When SrLaCo [Cmcm, no. 63] is calculated with MACE-MPA-0 (machine-learned potential), the volume of the conventional unit cell (12 atoms) is 400.9 Å³ and the volume per atom is 33.41 Å³. We ran rev-vdW-DF2 on Zr4S4Se3Te [P3m1] and found that its cell volume V is 292.4 Å³, its number of formula units Z is 1 and its volume per atom is 24.37 Å³.